r2SCAN meta-GGA run on MnPt2Ni9 [#164] finished: volume of the conventional unit cell (Z = 1) = 140.7 Å³, volume per atom = 11.73 Å³